Simulation summary

1. Mg-Pd-In compound Mg₅PdIn₂ (space group #139): CHGNet 0.3.0 (machine-learned potential) cell volume V 327.4 Å³, number of formula units Z 2
2. CuAu-I-type GaSb₀.₅As₀.₅: PBE volume of the unit cell 107.4 Å³, number of atoms in the cell 4
3. CsRb3TlBr5 (space group P1): HSE12s volume of the conventional unit cell 427.0 Å³, number of formula units Z 1
4. AgCu7Ir8Re8S32 (space group I-42m): HSE06 cell volume V (Z = 2) 1888 Å³
5. NaTl-type lithium aluminide: PBE unit-cell volume 258.0 Å³, number of atoms in the cell 16, volume per atom 16.13 Å³
6. Ti-Re compound Ti₅Re₃ (space group #25): PBEsol cell volume V (Z = 1) 122.5 Å³
7. SiH (space group #62): r²SCAN+D4 unit-cell volume 229.6 Å³, number of formula units Z 8
8. Mn-Fe-Zn compound MnFeZn₂ (space group #225): HSE06 unit cell volume 229.4 Å³, number of atoms in the cell 16
9. BaAlBSnO6 (space group R3): r2SCAN volume of the unit cell (hexagonal axes, Z = 3) 420.2 Å³
10. ZrWC (zirconium tungsten carbide) (space group #6): PBEsol volume of the conventional unit cell (12 atoms) 156.8 Å³, volume per atom 13.06 Å³
11. Na₃GdI₆ (sodium gadolinium iodide) (space group #5): r²SCAN+rVV10 volume of the conventional unit cell (Z = 2) 753.4 Å³
12. La-Zn-Al-Ga compound La₆Zn₄AlGa (space group #139): PBEsol cell volume V 608.4 Å³, number of formula units Z 2, volume per atom 25.35 Å³
13. FrNaH₂ (francium sodium hydride) (space group #129): HSE06 volume of the conventional unit cell (8 atoms) 189.1 Å³
14. CrTiNbO₆ (chromium titanium niobium oxide) (space group #102): r²SCAN+U+rVV10 unit cell volume 191.9 Å³, number of atoms in the cell 18
15. Nd₃GeN (space group #221): PBEsol unit cell volume (Z = 1) 108.8 Å³, volume per atom 21.75 Å³
16. La2SnAs (space group Cmcm): r²SCAN+rVV10 unit-cell volume 493.1 Å³, number of formula units Z 4